First-principles data

Formula; Case; Functional; Remark; Result
amorphous TiO₂; O self-interstitial, site mean, εF = ε_VBM, chemical potential taken from the total energy of the O₂ molecule; DFT-r2SCAN; "the same calculation in HSE06 failed its lab check; a learned potential made the glass"; "formation energy (charge +1) 0.02 eV; formation energy (charge 0) 0.96 eV; formation energy (charge -1) 2.72 eV; formation energy (charge -2) 3.75 eV"
amorphous Si₄N₂O₅; As substitutional on Si, averaged over sites, EF = E_VBM, chemical potentials from black As and bulk Si; DFT-r2SCAN; "the same calculation in HSE06 failed its lab check in oxides; a learned potential made the glass"; "formation energy (charge +1) 4.63 eV; formation energy (charge 0) 6.22 eV; formation energy (charge -1) 7.36 eV"
amorphous LaAlO₃; interstitial H, site mean, εF = ε_VBM, chemical potential taken from the total energy of the H₂ molecule; DFT-r2SCAN; "the same calculation in HSE06 failed its lab check; a learned potential made the glass"; "formation energy (charge +1) -2.36 eV; formation energy (charge 0) 1.55 eV; formation energy (charge -1) 3.12 eV"
amorphous HfAl2O5; Fe on Al's site, mean over sites, Fermi level at the valence band's top, against bcc Fe and fcc Al; DFT-r2SCAN; "the same calculation in HSE06 failed its lab check; a learned potential made the glass"; "formation energy (charge +1) 3.72 eV; formation energy (charge 0) 4.44 eV; formation energy (charge -1) 7.44 eV; formation energy (charge -2) 11.69 eV"
θ-alumina; neutral O monovacancy (on the site with bonds of Al 1.80, Al 1.94, Al 2.00, Al 2.00 Å), net charge 0; DFT-r2SCAN; this method missed its lab check; formation energy (against half a free O2 molecule) 7.30 eV
amorphous La₂Si₂O₇; interstitial Al, site-averaged, EF at VBM, μ_Al from fcc Al; DFT-r2SCAN; "the same calculation in HSE06 failed its lab check; a learned potential made the glass"; "formation energy (charge +3) -8.61 eV; formation energy (charge +2) -5.14 eV; formation energy (charge +1) -2.08 eV"
amorphous SiO₂; F substitutional on O, site-averaged, EF − E_VBM = 0, reservoirs: F₂ molecules and O₂ molecules; DFT-HSE06; "this method failed its lab check; a learned potential made the glass; HSE06 spreads holes too much in silica"; "formation energy (charge +1) -2.37 eV; formation energy (charge 0) 2.36 eV; formation energy (charge -1) 7.42 eV"
amorphous In₂O₃; Y substitutional on In, averaged over sites, EF = E_VBM, μ_Y from hcp Y and μ_In from tetragonal In; DFT-r2SCAN; "the same calculation in HSE06 failed its lab check; a learned potential made the glass"; "formation energy (charge +1) -4.99 eV; formation energy (charge 0) -4.92 eV"